First-principles data

Calculations on Mn₃N (manganese nitride) (#182) with MACE-MPA-0 (machine-learned potential) (remark: not the ground state) yield a unit cell volume of 78.32 Å³ and a number of atoms in the cell of 8.
With mBEEF, we obtain for Sc3Ga (Pm-3m) a unit cell volume (Z = 1) of 85.41 Å³.
Calculations on CdSe (cadmium selenide) (#152) with LDA yield a unit cell volume of 141.7 Å³ and a number of atoms in the cell of 6.
With r²SCAN, we obtain for Sr₂Mn₂CP₂ (#12) a unit cell volume of 248.3 Å³, a number of atoms in the cell of 14 and a volume per atom of 17.74 Å³.
With PET-OMat-S (machine-learned potential), we obtain for LuAu₃Al₇ intermetallic (#167) a unit cell volume (hexagonal axes) of 1183 Å³, a number of atoms in the cell of 66 and a volume per atom of 17.93 Å³.
Calculations on In₃Al₂GaN₆ (indium aluminum gallium nitride) (#8) with PET-OMat-S (machine-learned potential) yield a unit cell volume of 320.1 Å³ and a number of formula units Z of 2.
With PBE, we obtain for C40 TaSi₂ (#181) a unit cell volume of 132.5 Å³, a number of atoms in the cell of 9 and a volume per atom of 14.72 Å³.
With r2SCAN+rVV10, we obtain for ScGe₂SbS₅ (#156) a unit cell volume (9 atoms) of 191.1 Å³ and a volume per atom of 21.23 Å³.